DFT results

Crystal & Symmetry & Method & Computed band gap [eV] \\
\hline
Ru7Nb & No. 225 & WC & 0.0 \\